Computed values

cubic LiPtBi (F-43m) by r2SCAN, harmonic, at constant volume -> constant-volume heat capacity at 298 K (r2SCAN, harmonic approximation) 70.5 J/(mol K)